DFT (LDA) predicts that monoclinic CuI₂ [C2/m] has a volume of the unit cell of 172.8 Å³ and a number of formula units Z of 2. DFT (r2SCAN) predicts that hexagonal Ti₃Rh₃Ni₂B [P6̄2m] has a volume of the unit cell of 113.7 Å³ and a number of atoms in the cell of 9. r2SCAN+rVV10 predicts that LiSnS2 [R-3m] has a volume of the unit cell (hexagonal axes, 12 atoms) of 229.7 Å³. PET-MAD-S 1.6+D3(BJ) (machine-learned potential) predicts that cubic Cs₂PdF₆ [Fm3̄m] has a volume of the unit cell (36 atoms) of 712.1 Å³. r2SCAN+rVV10 predicts that SiGe2C [P3m1] has a volume of the unit cell of 64.59 Å³, a number of atoms in the cell of 4 and a volume per atom of 16.15 Å³. DFT-PBEsol predicts that orthorhombic MgTaVO₆ [Amm2] has a volume of the unit cell of 281.7 Å³ and a number of formula units Z of 2. DFT (r2SCAN) gives hexagonal WNiB [P6̄2m] a volume of the unit cell (Z = 3) of 92.43 Å³. r2SCAN+U gives orthorhombic Be₂FeF₇ [Cmmm] a volume of the unit cell (Z = 4) of 693.6 Å³. SevenNet-l3i5 (machine-learned potential) gives epsilon-Mn₄N a volume of the unit cell of 52.46 Å³ and a number of atoms in the cell of 5. DFT-PBEsol predicts that K2PdBr4 [P4/mmm] has a volume of the unit cell (7 atoms) of 231.9 Å³. DFT-PBE gives orthorhombic HfFe₂Si₂ [Pbcm] a volume of the unit cell (Z = 4) of 263.0 Å³. rigid-ion Morse (force field) predicts that monoclinic GeSi₃O₈ [C2] has a volume of the unit cell of 347.8 Å³ and a number of atoms in the cell of 24.